Nb4AlC3 (space group P63/mmc), Cd substituting for Nb (3-fold site), 12.5% Cd by r²SCAN => lattice constant a 3.158 Å, lattice constant c 24.66 Å, mean distance from the doped site to its 3 nearest neighbours 2.533 Å, change in volume per atom 2.613 %
InSbSe(102) slab (space group Pm) by r2SCAN+rVV10 (remark: may be polar) => surface energy 0.33 J/m²
Hf<sub>2</sub>Al (space group I4/mcm) by PBEsol+SOC => superconducting temperature at other mu star (0.10) 2.0 K, superconducting temperature at other mu star (0.16) 0.76 K
PtZn2 (space group P-3m1), on the lattice of PtAu2 by vdW-DF-C09 => lowest optical phonon at the zone centre (negative if imaginary) 62.84 cm⁻¹
Ag<sub>4</sub>HgGe<sub>2</sub>S<sub>7</sub> (space group Cc) by r²SCAN => strongest Raman line 357 cm-1, strongest Raman line percent of area 9, strongest Raman line efficiency 1600 ×10⁻⁹ per cm per sr, total Raman efficiency 17000 ×10⁻⁹ per cm per sr, mean electronic permittivity 7.19
C<sub>8</sub>H<sub>16</sub>CuN<sub>8</sub>Ni (space group P-1) by r2SCAN+rVV10 => elastic constant (C11) 26.6 GPa, elastic constant (C12) 10.5 GPa, elastic constant (C13) 14.5 GPa, elastic constant (C22) 16.5 GPa, elastic constant (C23) 10.2 GPa, elastic constant (C33) 27.9 GPa
K3LaAc2Te6 (space group C2/m) by r2SCAN+rVV10 => energy of formation -1.75 eV per atom
Pb2ZrTiO6 (space group P4mm), Pb on Zr's site by r2SCAN with HSE06 band edges => zero phonon line (hole capture at charge -2) 1.77 eV, relaxation energy (hole capture at charge -2) 0.89 eV, mean phonon energy (hole capture at charge -2) 61 meV, lower bound on the Huang Rhys factor (hole capture at charge -2) 14.6, classical barrier to nonradiative capture (hole capture at charge -2) 0.22 eV, emission peak if radiative (hole capture at charge -2) 0.89 eV
Y<sub>4</sub>Pd<sub>2</sub>Zn<sub>5</sub> (space group P2/m) by r²SCAN => states at the Fermi level per eV per atom of its element (Y 4d) 0.91, states at the Fermi level per eV per atom of its element (Pd 4d) 0.12, states at the Fermi level per eV per atom of its element (Zn 3d) 0.008
Rb<sub>2</sub>SeCl<sub>6</sub> (space group Fm-3m) by HSE => lattice constant a 10.22 Å, density 2.881 g/cm³, mean distance to the nearest neighbour 2.667 Å [experiment: a = 9.98 Å (K2PtCl6 type), density = 3.07 g/cm³ (cubic I1_1)]
ScAlB<sub>4</sub> (space group P6/mmm) by r²SCAN => net moment 0.00 μB per atom
Ca<sub>8</sub>AsP<sub>3</sub>I<sub>4</sub> (space group R-3m), As vacancy (VAs) by r2SCAN+rVV10 with HSE06 band edges (remark: further charges may be stable) => emission width at 300 K (electron capture at charge +2) 0.36 eV
hexagonal La2O3 (space group P-3m1), Hf on La's site next to N on O's site by HSE => binding energy (positive if they attract) (Fermi level at mid-gap) 0.41 eV
cubic perovskite caesium calcium fluoride (space group Pm-3m), S dopant on a F site (SF) by r2SCAN with HSE06 band edges (remark: further charges may be stable) => unpaired electrons (charge +3) 0.00, unpaired electrons (charge +2) 1, unpaired electrons (charge +1) 0.00, unpaired electrons (charge 0) 1, unpaired electrons (charge -1) 0.00
LiScUSe<sub>4</sub> (space group Imma) by r2SCAN+rVV10 => electron density of states mass 7.2 m_e, effective density of conduction states at 300 K 4.8e+20 per cm³, distance to the next conduction band of its spin 0.00 eV, hole mass 2.1 m_e, hole density of states mass 2.6 m_e, effective density of valence states at 300 K 1e+20 per cm³
MnSbPoO6 (space group Cc) by r2SCAN+U => site moments (Mn) 3.34 μB